Fr2KSbBr6 in Fm-3m was studied in r2SCAN+rVV10, where its volume of the unit cell (40 atoms) equals 1595 Å³.
Within MACE-MPA-0 (machine-learned potential), platinum dibismuthide in I4/mmm is found to have a volume of the unit cell (6 atoms) of 155.2 Å³.
Within r2SCAN, titanium diarsenide in Pnnm is found to have a cell volume V (24 atoms) of 412.8 Å³.
Within r2SCAN+rVV10, Ba2La6Te7 in Fm-3m is found to have a cell volume V (60 atoms) of 2257 Å³.
Within PBEsol, CaMg2PAs in Cm is found to have a conventional cell volume (Z = 2) of 219.9 Å³.
Within r2SCAN, Hf2CoCu in P21/m is found to have a unit cell volume (8 atoms) of 130.0 Å³ and a volume per atom of 16.25 Å³.
Within vdW-DF3-opt2, Mo3S4Te2 in P3m1 is found to have a volume of the unit cell (9 atoms) of 186.1 Å³.
Pb3HgSe2Te2 in Amm2 was studied in PBEsol, where its cell volume (Z = 2) equals 492.8 Å³.
AgZn2AlTe4 in I-42m was studied in MACE-MPA-0 (machine-learned potential), where its unit cell volume equals 491.6 Å³ and its number of atoms in the cell equals 16.
RbCo2F7 in P4/mbm was studied in r2SCAN, where its conventional cell volume (20 atoms) equals 282.2 Å³.
Within PET-OMat-S (machine-learned potential), RhCoCu2Al6 in P3m1 is found to have a unit cell volume (Z = 1) of 147.6 Å³.
MgAl2RuO6 in R-3 was studied in r2SCAN, where its unit cell volume (hexagonal axes, Z = 6) equals 566.4 Å³ and its volume per atom equals 9.440 Å³.
Within PBEsol, SnSi3 in P3m1 is found to have a cell volume V of 93.05 Å³ and a number of atoms in the cell of 4.
CrFe4Cu in F-43m was studied in r2SCAN, where its unit cell volume (24 atoms) equals 313.4 Å³.
Within TPSS, Ge2SiC in P-4m2 is found to have a volume of the unit cell (4 atoms) of 67.54 Å³.
In2AlPSb2 in Cm was studied in PBEsol, where its unit cell volume equals 352.0 Å³ and its number of formula units Z equals 2.